According to r2SCAN+rVV10, Mo4O9 (molybdenum oxide) (P3m1) has a total magnetic moment per formula unit of 0.00 μB.

According to DFT (r2SCAN), W9C (tungsten carbide) (P4/mnc) has a magnetic moment of 0.00 μB/formula unit.

At the DFT (r2SCAN) level, FeCo2Pt5 intermetallic (Cm) (remark: another spin order may be lower) shows a total magnetic moment per formula unit of 9.45 μB.

According to DFT (PBEsol), NiTi2S4 (nickel titanium sulfide) (Fd-3m) has a net moment of 0.00 μB per formula unit.

According to DFT (PBEsol), CaAl4 intermetallic (I4/mmm) has a net moment per formula unit of 0.00 μB.

At the r2SCAN+rVV10 level, ullmannite-type PdSbSe shows a net moment of 0.00 μB/formula unit.

At the r2SCAN+U level, Mn12NiCl20F6 (P-3) shows a net moment per formula unit of 58.00 μB.

At the DFT (r2SCAN) level, orthorhombic perovskite calcium ruthenium trioxide shows a net moment per formula unit of 2.0 μB.

According to DFT (r2SCAN), TmB2C (R-3m) (remark: 4f moments left out) has a magnetic moment of 0.00 μB/formula unit.

According to DFT (r2SCAN), Mn2Fe2InGa3 intermetallic (Fmmm) (remark: not the ground state) has a net magnetic moment of 11.70 μB/formula unit.

At the LAK level, Nb2WVO8 (Cmm2) (remark: another spin order may be lower) shows a total spin moment of 2.91 μB/formula unit.

At the r2SCAN+rVV10 level, MnTa2S6 (manganese tantalum sulfide) (C2/m) shows a magnetic moment per formula unit of 0.00 μB.